DFT results

| Formula | Symmetry | Method | Reflectance at 450 nm [%] | Reflectance at 550 nm [%] | Reflectance at 633 nm [%] | Reflectance at 650 nm [%] |
|---|---|---|---|---|---|---|
| tetragonal RhRuCaC2 | I-4m2 | DFT (r2SCAN) | 36 | 39 | 41 | 41 |
| orthorhombic PdYBaS3 | Cmcm | DFT (r2SCAN) | 21 | 20 | 18 | 18 |
| La2Zn4Ge3Si | P-4m2 | DFT (r2SCAN) | 59 | 58 | 59 | 59 |
| tetragonal GaPt5Mg2B2 | P4/mbm | DFT (r2SCAN) | 52 | 56 | 54 | 54 |